DFT results

Compound	Space group	Method	Remark	Optical permittivity ε_opt	Refractive index	Birefringence Δn	sub-gap reflectivity R	Electronic polarizability [Å³ per formula unit]	Frequency of the highest polar LO mode [cm-1]
BaGe2S5	No. 227	r2SCAN and r2SCAN+rVV10	has imaginary modes	4.73	2.18	0.000	0.137	27.6	451